- Ag2TeS3 (Cc): DFT-HSE06 electronic permittivity 6.86, refractive index 2.62, birefringence 0.192, reflectance below the gap 0.200, electronic polarisability 22.4 Å³ per formula unit
- Ba3Ti2S7 (I4/mmm): DFT-r2SCAN (remark: has imaginary modes) electronic permittivity 11.5, refractive index 3.40, birefringence 0.727, reflectance below the gap 0.297, electronic polarisability 54.2 Å³ per formula unit, highest polar longitudinal frequency 388 cm-1
- UGeO4 (I41/a): r2SCAN+U and HSE06 electronic permittivity 4.39, ionic permittivity 18.9, refractive index 2.09, birefringence 0.062, reflectance below the gap 0.125, electronic polarisability 9.30 Å³ per formula unit
- BiSeBr (Pnma): r2SCAN and r2SCAN+rVV10 electronic permittivity 7.97, ionic permittivity 25.4, refractive index 2.82, birefringence 0.524, reflectance below the gap 0.227, electronic polarisability 14.9 Å³ per formula unit
- Hg2MgSe2S (Cmc21): r2SCAN and r2SCAN+rVV10 electronic permittivity 7.25, ionic permittivity 6.88, refractive index 2.69, birefringence 0.006, reflectance below the gap 0.210, electronic polarisability 25.8 Å³ per formula unit
- BeZn3O4 (I-42m): DFT-HSE06 electronic permittivity 3.58, refractive index 1.89, birefringence 0.000, reflectance below the gap 0.095, electronic polarisability 9.09 Å³ per formula unit
- Zn2Ge3O8 (P4332): DFT-r2SCAN electronic permittivity 3.69, lowest optical vibration at Γ 113 cm⁻¹, highest vibration at Γ, with the longitudinal shift 778 cm⁻¹
- FeMgGe2O6 (C2/c): r2SCAN+U and HSE06 electronic permittivity 3.40, ionic permittivity 5.14, refractive index 1.85, birefringence 0.046, reflectance below the gap 0.088, electronic polarisability 11.8 Å³ per formula unit
- NaScCl4 (Pbcn): DFT-HSE06 electronic permittivity 2.85, refractive index 1.69, birefringence 0.049, reflectance below the gap 0.065, electronic polarisability 13.5 Å³ per formula unit
- RbLi2Ga2B3O9 (P2/c): DFT-r2SCAN electronic permittivity 2.64, ionic permittivity 3.99, refractive index 1.62, birefringence 0.101, reflectance below the gap 0.057, electronic polarisability 16.7 Å³ per formula unit
- K2MnF5·H2O (P21/m): DFT-HSE06 electronic permittivity 2.07, refractive index 1.44, birefringence 0.009, reflectance below the gap 0.033, electronic polarisability 9.23 Å³ per formula unit [measured: refractive index = 1.404 (single crystal, at 656 nm, least principal value)]
- TbBa2SbO6 (Fm-3m): DFT-HSE06 electronic permittivity 3.82, refractive index 1.96, birefringence 0.000, reflectance below the gap 0.105, electronic polarisability 17.5 Å³ per formula unit